crystal, space group, method, result
B2GaMg2Ni5, "P4/mbm, No. 127", r2SCAN meta-GGA, B 2p orbital occupancy per atom 2.9; centroid of the occupied B 2p PDOS (EF = 0) -4.67 eV
AsBa6Bi2Sb, "P21/c, No. 14", r²SCAN+rVV10, Sb 5s orbital occupancy per atom 1.8; barycentre of the filled part of the Sb 5s band referenced to the valence band edge Ev -7.43 eV; Sb 5p orbital occupancy per atom 5.0; barycentre of the filled part of the Sb 5p band referenced to the valence band edge Ev -0.63 eV; As 4s orbital occupancy per atom 1.8; barycentre of the filled part of the As 4s band referenced to the valence band edge Ev -8.70 eV
CrF6Nb, "I4/mmm, No. 139", r²SCAN+U, Cr 3d orbital occupancy per atom 4.2; barycentre of the filled part of the Cr 3d band referenced to the valence band edge Ev -2.10 eV; Nb 4d orbital occupancy per atom 2.5; barycentre of the filled part of the Nb 4d band referenced to the valence band edge Ev -5.60 eV; F 2p orbital occupancy per atom 5.6; barycentre of the filled part of the F 2p band referenced to the valence band edge Ev -6.79 eV
Pd3PtSb4Sr2, "P-4m2, No. 115", r2SCAN meta-GGA, Sb 5p orbital occupancy per atom 3.7; centroid of the occupied Sb 5p PDOS (EF = 0) -3.45 eV
Lu2O6Pu, "Immm, No. 71", r²SCAN+U, Lu 5d orbital occupancy per atom 1.1; barycentre of the filled part of the Lu 5d band referenced to the valence band edge Ev -3.35 eV; Lu 4f orbital occupancy per atom 14; barycentre of the filled part of the Lu 4f band referenced to the valence band edge Ev -2.20 eV; Pu 6d orbital occupancy per atom 1.4; barycentre of the filled part of the Pu 6d band referenced to the valence band edge Ev -4.11 eV
K3O8RbS2, "P-3m1, No. 164", r2SCAN meta-GGA, O 2p orbital occupancy per atom 5.0; barycentre of the filled part of the O 2p band referenced to the valence band edge Ev -2.41 eV
CoGa4Sc, "Cmcm, No. 63", r2SCAN meta-GGA, Sc 3d orbital occupancy per atom 1.9; centroid of the occupied Sc 3d PDOS (EF = 0) -2.14 eV; Co 3d orbital occupancy per atom 8.0; centroid of the occupied Co 3d PDOS (EF = 0) -1.61 eV; Ga 4s orbital occupancy per atom 1.1; centroid of the occupied Ga 4s PDOS (EF = 0) -6.61 eV
BaGe2IrNi, "I-4m2, No. 119", r2SCAN meta-GGA, Ge 4s orbital occupancy per atom 1.6; centroid of the occupied Ge 4s PDOS (EF = 0) -9.08 eV; Ge 4p orbital occupancy per atom 3.2; centroid of the occupied Ge 4p PDOS (EF = 0) -3.45 eV
AgCl6SrY, "P-31c, No. 163", r²SCAN+rVV10, Ag 4d orbital occupancy per atom 9.9; barycentre of the filled part of the Ag 4d band referenced to the valence band edge Ev -1.36 eV; Y 4d orbital occupancy per atom 1.6; Cl 3p orbital occupancy per atom 5.6; barycentre of the filled part of the Cl 3p band referenced to the valence band edge Ev -2.49 eV
Mg2O7Te2, "Cm, No. 8", r2SCAN meta-GGA, Te 5s orbital occupancy per atom 1.0; barycentre of the filled part of the Te 5s band referenced to the valence band edge Ev -8.33 eV; Te 5p orbital occupancy per atom 1.6; barycentre of the filled part of the Te 5p band referenced to the valence band edge Ev -4.38 eV; O 2p orbital occupancy per atom 5.1; barycentre of the filled part of the O 2p band referenced to the valence band edge Ev -2.26 eV
RuSi, Immm, r2SCAN meta-GGA, Ru 4d orbital occupancy per atom 7.5; centroid of the occupied Ru 4d PDOS (EF = 0) -3.10 eV; Si 3p orbital occupancy per atom 2.6; centroid of the occupied Si 3p PDOS (EF = 0) -4.92 eV
NaO7S2Tl, "P-1, No. 2", r2SCAN meta-GGA, O 2p orbital occupancy per atom 4.8; barycentre of the filled part of the O 2p band referenced to the valence band edge Ev -2.86 eV
C14H12N2O4SZn, P-1, r²SCAN+rVV10, C 2p orbital occupancy per atom 2.8; barycentre of the filled part of the C 2p band referenced to the valence band edge Ev -4.75 eV; O 2p orbital occupancy per atom 5.0; barycentre of the filled part of the O 2p band referenced to the valence band edge Ev -2.76 eV; S 3p orbital occupancy per atom 1.2; barycentre of the filled part of the S 3p band referenced to the valence band edge Ev -5.98 eV
Ba2Ir3Sn5, Ibam, r2SCAN meta-GGA, Ba 5p orbital occupancy per atom 6.0; centroid of the occupied Ba 5p PDOS (EF = 0) -13.31 eV; Ir 5d orbital occupancy per atom 8.3; centroid of the occupied Ir 5d PDOS (EF = 0) -2.34 eV; Sn 5s orbital occupancy per atom 1.5; centroid of the occupied Sn 5s PDOS (EF = 0) -7.52 eV
HfO5S, "Pnma, No. 62", r2SCAN meta-GGA, Hf 5d orbital occupancy per atom 1.7; barycentre of the filled part of the Hf 5d band referenced to the valence band edge Ev -3.81 eV; S 3p orbital occupancy per atom 1.2; barycentre of the filled part of the S 3p band referenced to the valence band edge Ev -7.29 eV; O 2p orbital occupancy per atom 4.9; barycentre of the filled part of the O 2p band referenced to the valence band edge Ev -3.46 eV
Ba3CaPd8, "R3m, No. 160", r2SCAN meta-GGA, Ba 5p orbital occupancy per atom 5.9; centroid of the occupied Ba 5p PDOS (EF = 0) -13.82 eV; Pd 4d orbital occupancy per atom 9.5; centroid of the occupied Pd 4d PDOS (EF = 0) -2.70 eV
hexagonal Ba3Ir2O9Y, -, r2SCAN meta-GGA, Ba 5p orbital occupancy per atom 5.9; centroid of the occupied Ba 5p PDOS (EF = 0) -12.14 eV; Y 4d orbital occupancy per atom 1.3; centroid of the occupied Y 4d PDOS (EF = 0) -3.74 eV; Ir 5d orbital occupancy per atom 6.5; centroid of the occupied Ir 5d PDOS (EF = 0) -4.26 eV
Sc12Co5Bi, Immm, r2SCAN meta-GGA, Bi 6p orbital occupancy per atom 4.1; centroid of the occupied Bi 6p PDOS (EF = 0) -3.30 eV
BiCaGa2O6, "R3, No. 146", r2SCAN meta-GGA, Bi 6s orbital occupancy per atom 1.5; barycentre of the filled part of the Bi 6s band referenced to the valence band edge Ev -8.64 eV; Bi 6p orbital occupancy per atom 1.3; barycentre of the filled part of the Bi 6p band referenced to the valence band edge Ev -4.00 eV; Ga 4s orbital occupancy per atom 0.5; barycentre of the filled part of the Ga 4s band referenced to the valence band edge Ev -6.34 eV
Ga4Ge2RhSr, "P4/mmm, No. 123", r2SCAN meta-GGA, Ge 4s orbital occupancy per atom 1.4; centroid of the occupied Ge 4s PDOS (EF = 0) -8.90 eV; Ge 4p orbital occupancy per atom 3.1; centroid of the occupied Ge 4p PDOS (EF = 0) -3.48 eV
Ba4Ir3O12Sr, "C2/m, No. 12", r2SCAN meta-GGA, Ba 5p orbital occupancy per atom 5.9; centroid of the occupied Ba 5p PDOS (EF = 0) -12.43 eV; Ir 5d orbital occupancy per atom 6.4; centroid of the occupied Ir 5d PDOS (EF = 0) -4.57 eV; O 2p orbital occupancy per atom 5.0; centroid of the occupied O 2p PDOS (EF = 0) -3.76 eV
PbPt5Si, "P4/mmm, No. 123", r2SCAN meta-GGA, Si 3p orbital occupancy per atom 2.8; centroid of the occupied Si 3p PDOS (EF = 0) -5.22 eV
PdPt3, "Cmmm, No. 65", r2SCAN meta-GGA, Pd 4d orbital occupancy per atom 9.2; centroid of the occupied Pd 4d PDOS (EF = 0) -2.77 eV; Pt 5d orbital occupancy per atom 8.9; centroid of the occupied Pt 5d PDOS (EF = 0) -3.34 eV
AsCu2La2O2S, "P4mm, No. 99", r2SCAN meta-GGA, S 3p orbital occupancy per atom 4.9; centroid of the occupied S 3p PDOS (EF = 0) -3.83 eV